Computed values

CsCuSnS3 (space group P2221) was studied in a learned potential, on slabs that it relaxed and DFT didn't, where its mean surface energy of the equilibrium shape, from slabs that a learned potential relaxed and DFT didn't equals 0.39 J/m², its share of the equilibrium shape on its main form of face, from slabs that a learned potential relaxed and DFT didn't equals 36 %, its flatness of the equilibrium shape, from slabs that a learned potential relaxed and DFT didn't equals 1.44, its elongation of the equilibrium shape, from slabs that a learned potential relaxed and DFT didn't equals 1.1 and its sphericity of the equilibrium shape, from slabs that a learned potential relaxed and DFT didn't equals 0.89.